First-principles data

With r2SCAN with HSE06 band edges, we obtain for a Li substitutional on Cd in Cd₂B₂O₅ (P1̄) (2i site at (0.23, 0.35, 0.09), under the growth conditions most favorable for the defect) (remark: further charges may be stable) a defect formation energy E^f for a mid-gap Fermi level of 1.01 eV.
With DFT-r2SCAN, we obtain for Cu6Zn3As4S12 (R3) an average volume per atom of 19.0 Å³/atom.
Calculations on YGa₆ deposited on BeTe(001) with r2SCAN with HSE06 band edges (remark: this method failed its lab check) yield an electron injection barrier of 1.66 eV and a hole injection barrier of 0.75 eV.
With r2SCAN+rVV10, we obtain for HgBiSb (C2/m) an average volume per atom of 30.3 Å³/atom.
Calculations on the 99Ru Mössbauer spectrum of Ca₂LaRu (Pnma) with DFT-r2SCAN yield a Ru isomer shift δ (vs. Ru metal) of -0.18 mm/s.
With r2SCAN+rVV10, we obtain for C13H12ClCuN9S (Cmc21) a hole mass parallel to the c-axis of 5.9 mₑ, a mh* along b of 19 mₑ and a mh* along a of 34 mₑ.
Calculations on ZrMn₂BC (Cmcm) with DFT-r2SCAN yield a site-averaged Mn spin moment (incl. induced contributions) of 1.84 μB.
With DFT-r2SCAN, we obtain for C14 TaCo2 (P63/mmc) a N_5d(EF) of Ta in states/(eV·Ta atom) of 1.34 and a N_3d(EF) of Co in states/(eV·Co atom) of 0.87.
With DFT-PBEsol, we obtain for TaNb₃VN₅ (P3m1) (remark: without LO-TO splitting) a highest Γ-point phonon frequency of 632 cm⁻¹.
Calculations on Ba5SnTe6 (C2/m) with r2SCAN and r2SCAN+rVV10 yield a high-frequency dielectric constant of 6.55, an ε_ionic of 22.0, a refractive index of 2.56, a birefringence Δn of 0.008, a reflectivity below the band gap of 0.192 and an αel of 76.9 Å³ per formula unit.
Calculations on KAgF₂ (P6₃/mmc) with HLE16 yield a directionally averaged hole effective mass (harmonic mean) of 5.155 mₑ.
Calculations on RuPt₂Au (R3̄m) with DFT-r2SCAN yield a calculated energy band gap of 0.00 eV.
With DFT-r2SCAN, we obtain for YMg2Ni (Cmcm) a width of the hyperbolic region of 0.00 eV and an average interband ε₂ between 800 and 2500 nm of 40.
With DFT-r2SCAN, we obtain for Nb₂SiC (P6₃/mmc) an interband ε2 at 3 eV of 16 and an interband ε2 at 5 eV of 12.
Calculations on Ti₂AgIn₃ (P4/mmm) with DFT-r2SCAN yield an average volume per atom of 19.3 Å³/atom.
With DFT-HSE06, we obtain for CaTaO₂N (Pnma) a net magnetization of 0.00 μB per atom.